* MnHgKBr6 in P-31c, no. 163: r²SCAN+U+rVV10 convex hull distance ΔE_hull 95 meV atom⁻¹, electronic density of states at the Fermi level N(EF) 0.65 per eV per atom, bare Sommerfeld coefficient 13.77 mJ/(mol K²), volumetric mass density 4.43 g/cm3, formation energy with SOC -0.960 eV/atom
* InAu3Cu2 in Cmmm, no. 65: r²SCAN convex hull distance ΔE_hull 46 meV atom⁻¹, E_coh per atom 3.49 eV/atom, electronic density of states at the Fermi level N(EF) 0.29 per eV per atom, bare Sommerfeld coefficient 4.14 mJ/(mol K²), volumetric mass density 14.24 g/cm3, formation energy with SOC -0.090 eV/atom